At the MACE-MPA-0 (machine-learned potential) level, Li2MgSnTe4 (I-4) shows a volume of 33.5 Å³/atom. At the HSE06 hybrid DFT level, Mg5Se2Te3 (I-4m2) (+1.6% uniaxial strain along [001]) shows a calculated band gap of 2.98 eV. According to r2SCAN meta-GGA, the (100) face of CoGa2 (No. 123) has a surface energy of 1.24 J/m2. At the Boltzmann equation in r²SCAN+rVV10 level, Be5PoTe4 (No. 82) (temperature: 300) shows a mean lattice thermal conductivity in r2SCAN with dispersion forces at 300 K of 33.7 W/(m K), a lattice thermal conductivity in its worst direction at 300 K by the Boltzmann equation in r2SCAN of 33.62 W/(m K), a ratio of the best direction's lattice thermal conductivity to the worst's at 300 K by the Boltzmann equation in r2SCAN of 1.01, a mean width of the phonons, as a share of their frequency, at 300 K by the Boltzmann equation in r2SCAN of 0.26 % and a share of the lattice thermal conductivity that is tunnelling between modes at 300 K by the Boltzmann equation in r2SCAN of 0.27 %. At the r2SCAN meta-GGA level, KEu(NH2)4 (No. 15) shows a magnetic moment of 0.43 μB/atom. At the r²SCAN+rVV10 level, Ca(OH)I (C2/m) shows a gap slope with pressure of 164 meV/GPa, a calculated gap slope with log volume of -4.94 eV, a calculated least direct gap slope with log volume of -4.95 eV and a hydrostatic bulk modulus of 30.2 GPa. At the r2SCAN meta-GGA level, Mo2RhNi (No. 47) shows an electron-phonon coupling constant λ of 0.444 and an electrons' mean free path at 300 K of 6.411 nm. According to r2SCAN meta-GGA, the (110) face of GeAs2O7 (No. 2) (terminated by half a layer of O over As) has a surface energy of 0.69 J/m2. According to r2SCAN meta-GGA, CaV2As2 (No. 139) has a wavelength (dip in reflectance) of 530 nm and a reflectance (dip in reflectance) of 38 %. According to r2SCAN meta-GGA, Ta5Ge3 (I4/mcm) has a resistivity times mean free path along worst axis of 29.9 ×10⁻¹⁶ Ω m². According to r²SCAN+rVV10 shifted to the HSE06 gap, Na3Sr3Sb2As (No. 189) has a calculated onset above band gap of 0.03 eV, an onset of direct absorption at 10 per μm of 2.26 eV, a direct absorption at 589 nm of 6.1 per μm and an efficiency of an ideal solar cell 0.5 μm thick by direct absorption of 27.7 %. According to r²SCAN, against HSE06's band edges, interstitial tellurium in dolomite-type SrSn(BO3)2 has a defect's donor level, below the conduction-band bottom of 3.17 eV, a defect's acceptor level, above the valence-band top of 3.66 eV and a defect's deepest level, from the nearer band edge of 2.60 eV. At the r²SCAN+U+rVV10 level, K2InVCl6 (No. 2) shows a volume of 27.7 Å³/atom. According to r2SCAN meta-GGA, the (231) face of MnIr4 (No. 87) has a surface energy of 2.62 J/m2. At the r²SCAN+rVV10 level, Cs2TcI4Br2 (No. 12) shows an energy above hull of 39 meV/atom, a cohesive energy of 2.97 eV/atom, a density of 4.89 g/cm³ and a formation energy with spin-orbit coupling of -1.075 eV/atom. According to r2SCAN meta-GGA, Au4GaSn5 (No. 71) has a nearest neighbours (Au–Ga) of 2.65 Å and a nearest neighbours (Au–Sn) of 2.73 Å. According to r2SCAN meta-GGA, Li3La3InSi2 (No. 189) has a mean interband ε2 from 800 to 2500 nm of 17. At the r²SCAN+U level, FeTiV4O12 (No. 5) shows an elastic constant (C11) of 103 GPa, an elastic constant (C12) of 54.2 GPa, an elastic constant (C13) of 29.8 GPa, an elastic constant (C22) of 103 GPa, an elastic constant (C23) of 29.0 GPa and an elastic constant (C33) of 89.7 GPa. At the HSE06 hybrid DFT level, Ag2ZrTe3 (No. 12) shows a magnetic moment of 0.00 μB/atom. According to r²SCAN+rVV10, Co6NiTa2V2 (No. 156) has a volume of 12.1 Å³/atom. According to r2SCAN meta-GGA, SrNb3S6 (No. 193) has a permittivity at 633 nm (ε1) of 13 and a permittivity at 633 nm (ε2) of 2.5. At the BLYP+D3(BJ) level, CaO4Br2 (No. 68) (remark: without LO-TO splitting) shows a highest zone-center phonon of 692 cm-1. At the r²SCAN + spin-orbit coupling level, electrons as charge carriers in Ba2TiSe3S (No. 71) (remark: The undoped crystal's own electrons and holes change the coefficient by 10 μV/K or more up to 10¹⁹ per cm³ at 300 K, up to 10²⁰ at 600 K and up to 10²⁰ at 900 K, and the second set's often at heavier doping and lower temperature too. Those values hang on the gap, and on giving electrons and holes the same relaxation time. r2SCAN usually makes a gap too narrow. HSE06 gives these bands a gap of 0.36 eV) shows a highest power factor over relaxation time (300 K) of 3.5 ×10¹⁰ W/(m K² s), a highest power factor over relaxation time (600 K) of 5.4 ×10¹⁰ W/(m K² s) and a highest power factor over relaxation time (900 K) of 6.9 ×10¹⁰ W/(m K² s). According to r2SCAN meta-GGA, CoPt3Ge4 (No. 6) has a bulk modulus of 153 GPa.